DFT-r2SCAN run on Cu3Zr5Te12 (P2/m, no. 10) finished: cell volume V = 597.8 Å³, number of formula units Z = 1
rVV10 run on trigonal Se finished: cell volume V = 80.29 Å³, number of atoms in the cell = 3